First-principles data

[DFT (PBEsol)] ordered Mg0.5Zn0.5O (space group Pmmn) (remark: without LO-TO splitting): highest zone-center phonon frequency = 527 cm⁻¹
[DFT (r2SCAN)] Ba2GaF8 (space group P-1) (remark: has imaginary modes; without LO-TO splitting): highest zone-center phonon frequency = 529 cm⁻¹
[MACE-MPA-0+D3(BJ) (machine-learned potential)] LaLuCu2O2Te2 (space group P4mm), with the lattice vectors of LaLuCu2O2Se2 (remark: without LO-TO splitting): highest zone-center phonon frequency = 451 cm⁻¹
[SevenNet-l3i5 (machine-learned potential)] AgIn4AlSe8 (space group P-42m) (remark: without LO-TO splitting): highest zone-center phonon frequency = 343 cm⁻¹
[PET-OMAD-S (machine-learned potential)] HfTa4W5 (space group P4/mmm) (remark: without LO-TO splitting): highest zone-center phonon frequency = 195 cm⁻¹
[r2SCAN+U] MnScIrO6 (space group P-31c) (remark: without LO-TO splitting): highest zone-center phonon frequency = 598 cm⁻¹
[PET-MAD-S 1.6 (machine-learned potential)] Cu2Al (space group C2/m), with the lattice vectors of Ag2Al (remark: without LO-TO splitting): highest zone-center phonon frequency = 227 cm⁻¹
[DFT (PBEsol)] Bi2TlO4F (space group C2/m), with the lattice vectors of Bi2InO4F (remark: without LO-TO splitting): highest zone-center phonon frequency = 489 cm⁻¹
[DFT (r2SCAN)] wurtzite-derived orthorhombic ZnSnN2 (space group Pna21) (remark: without LO-TO splitting): highest zone-center phonon frequency = 667 cm⁻¹
[DFT (r2SCAN)] La2SiO5 (space group P21/c) (remark: without LO-TO splitting): highest zone-center phonon frequency = 995 cm⁻¹
[DFT (r2SCAN)] LiTiCu4 (space group F-43m), with the lattice vectors of LiZrCu4 (remark: without LO-TO splitting): highest zone-center phonon frequency = 328 cm⁻¹
[DFT (PBEsol)] RbY2InS4 (space group P-6m2), (11-20) biaxial strain, ε = -1% (remark: without LO-TO splitting): highest zone-center phonon frequency = 307 cm⁻¹